Calculated properties

1. In$_{2}$GaAlP$_{3}$As (space group Cm): DFT-PBEsol frequency of the lowest Γ-point optical mode (negative values denote imaginary frequencies) 60.77 cm-1